MgRhGa [P-62m]
functional: r²SCAN
electrons per atom (filled shells, Rh 4d): 8.7
band centre from the Fermi level (filled shells, Rh 4d): -2.44 eV
electrons per atom (filled shells, Ga 4s): 1.2
band centre from the Fermi level (filled shells, Ga 4s): -6.99 eV
electrons per atom (filled shells, Ga 4p): 2.4
band centre from the Fermi level (filled shells, Ga 4p): -3.62 eV

Sr3Fe2Cu2As4 [P2/c]
functional: r²SCAN
shear modulus: 40.9 GPa
Young's modulus: 102 GPa
Poisson ratio: 0.24
density: 5.53 g/cm³
hydrostatic bulk modulus: 64.9 GPa
universal anisotropy index: 0.17

Ga2Au2CaSr [P-3m1, #164]
functional: DFT-LDA
remark: doubtful: the k-mesh, or the interpolation on it, may be too coarse
density of states within about 0.2 eV of the Fermi level: 0.577 states/eV per atom

LaP5 [P21/m], neutral P vacancy, site 2e at 0.56 0.25 0.34, P-rich
functional: r²SCAN
unrelaxed formation energy: 1.79 eV

Tm2Rh3Ge5 [C2/c]
functional: r²SCAN
electrons per atom (filled shells, Ge 4p): 2.8
band centre from the Fermi level (filled shells, Ge 4p): -3.84 eV

Pd6BiSb [Pmma]
functional: r²SCAN
interband ε2 (3 eV): 11
interband ε2 (5 eV): 7.1

Li5NBr2 [Immm, #71], at 4 GPa
functional: HSE
calculated smallest direct gap: 3.616 eV

BeMgSi2As4 [I-4, #82], -3% biaxial strain in the (001) plane
functional: DFT-LDA
hole mass (harmonic mean over directions): 0.239 m_e
energy relative to the unstrained cell: 13.64 meV/atom
mean in-plane stress, positive in tension: -3.630 GPa

amorphous Al2O3, As on Al's site, mean over sites, Fermi level at the valence band's top, against black As and fcc Al
functional: r²SCAN
remark: the same calculation in HSE06 failed its lab check; a learned potential made the glass
formation energy (charge +2): 3.80 eV
formation energy (charge +1): 5.32 eV
formation energy (charge 0): 6.31 eV
formation energy (charge -1): 10.00 eV

Sn4PdNi2 [R-3m, #166]
functional: r²SCAN
interband ε2 (0.5 eV): 52
interband ε2 (0.75 eV): 28
interband ε2 (1 eV): 26
interband ε2 (1.25 eV): 21
interband ε2 (1.5 eV): 18
interband ε2 (2 eV): 21

Rb4Ce3HfSe8 [R-3m]
functional: r2SCAN+rVV10
plasma frequency: 1.07 eV
rms Fermi velocity: 1.69 ×10⁵ m/s
resistivity times mean free path: 77.5 ×10⁻¹⁶ Ω m²
lowest plasma frequency: 0.91 eV
highest plasma frequency: 1.14 eV
resistivity times mean free path along best axis: 67.5 ×10⁻¹⁶ Ω m²

AmCuRb2Cl6 [C2/m, #12]
functional: r2SCAN+rVV10
quadrupole coupling size (Cu): 20.7 MHz
highest NQR line (Cu): 10.4 MHz

Ag2PtBa3 [P2/m, #10]
functional: r²SCAN
wavelength (dip in reflectance): 440 nm
reflectance (dip in reflectance): 30 %

(001)-oriented GaBe4Cu3Ni2 surface [P4/mmm, #123], no spin
functional: r²SCAN
work function: 4.73 eV

PbMnCdF6 [P312]
functional: GGA-PBEsol
volume: 16.0 Å³ per atom

NpNa2RbCl6 [R3, #146]
functional: r2SCAN+U
nearest neighbours (Na–Cl): 2.75 Å
nearest neighbours (Np–Cl): 2.77 Å
nearest neighbours (Rb–Cl): 3.20 Å

Al5Ni2RuTi2 [P4/mmm, #123]
functional: r²SCAN
formation energy: -0.60 eV per atom

GaVO4 [C2/m], interstitial H, in the growth that favours it most
functional: r2SCAN with HSE06 band edges
formation energy with Fermi level in mid gap: -0.28 eV

CuPdBa6 [P-31c, #163]
functional: r²SCAN
site moments (Cu): -0.04 μB

W2Y2O9 [P21/c, #14]
functional: r²SCAN
electron mass (at 6° from the normal to the ab plane): 2.1 m_e
electron mass (at 6° from a): 3.3 m_e
electron mass (along b): 15 m_e

Bi3LaO4I4 [Amm2, #38]
functional: r2SCAN + spin-orbit coupling
valence spin splitting: 15 meV
valence spin splitting coefficient α: 0.46 eV Å
conduction spin splitting: 26 meV
conduction spin splitting coefficient α: 0.72 eV Å

Cmce Ba5Sb4(001) on I4/mmm OsAl2(001)
functional: r2SCAN+rVV10 with HSE06 band edges
valence offset (film less substrate): 0.17 eV
conduction offset (film less substrate): -0.15 eV

CrMgRb2F6 [I4/mmm, #139]
functional: r2SCAN+U
field gradient's asymmetry (Cr): 0.00

NpLiK2Se4 [P2/m, #10]
functional: r2SCAN+rVV10 shifted to the HSE06 gap
refractive index at 589 nm (at 42° from c): 2.29
refractive index at 589 nm (along b): 2.46
refractive index at 589 nm (at 25° from a): 2.83

Y2FeSn4 [Amm2]
functional: r²SCAN
states at Fermi level with spin-orbit coupling: 0.43 per eV per atom

brownmillerite-type dicalcium aluminate, neutral Al-site vacancy, site 4b at 0.25 0.57 0.04, Al-rich
functional: r²SCAN
unrelaxed formation energy: 13.02 eV
change of net moment: 1 μB

TlK2RbI4 [P2/m, #10]
functional: r2SCAN+rVV10 shifted to the HSE06 gap
onset of direct absorption at 1 per μm: 4.33 eV
calculated onset above band gap: 0.07 eV
onset of direct absorption at 10 per μm: 4.76 eV
direct absorption at 589 nm: 0.00 per μm
efficiency of an ideal solar cell 0.5 μm thick by direct absorption: 0.0 %

(101)-oriented Hf3B4 surface [Immm, #71], terminated by half a plane of B over Hf and B and, on the other side, terminated by half a plane of B over Hf
functional: r²SCAN
mean surface energy: 3.29 J/m²
mean tensile surface stress averaged over directions: 3.5 N/m

Bi2CuFeO6 [R3]
functional: r2SCAN+U
electron density of states mass: 1.2 m_e
effective density of conduction states at 300 K: 3.1e+19 per cm³
distance to the next conduction band of its spin: 1.11 eV
distance to the conduction bottom of the other spin: 1.77 eV
hole mass: 1.2 m_e
hole density of states mass: 5.0 m_e

Tl4OBrF [P21/m, #11]
functional: r2SCAN+rVV10
volume: 26.9 Å³ per atom

(101)-oriented Gd2S3-type yttrium(III) oxide surface, terminated by Y over O, from the bulk band edges
functional: r²SCAN
surface electron affinity: 1.41 eV
expt.: Y2O3 (Ia-3): surface electron affinity = 1.84 eV

RhSr2Si [Amm2, #38]
functional: r²SCAN
absorption of a small sphere in water (400 to 700 nm): 23 μm²/μm³
absorption of a small sphere in water (700 to 1350 nm): 5.3 μm²/μm³